First-principles data

monoclinic calcium iron silicide (CaFeSi2) in P2_1/m by r²SCAN => spin wave (SW) bandwidth WSW 262 meV, maximum spin-wave velocity 60 km/s
trigonal intermetallic V2W in P-3m1 by r²SCAN => spin wave (SW) bandwidth WSW 103 meV